| Crystal | Symmetry | Theory | Heat capacity per unit mass at constant volume and 298 K [J g⁻¹ K⁻¹] |
|---|---|---|---|
| tetragonal Tb2Ti2O5S2 | I4/mmm, No. 139 | r2SCAN | 0.399 |
| MgAl2S4 | Pnma | r2SCAN | 0.725 |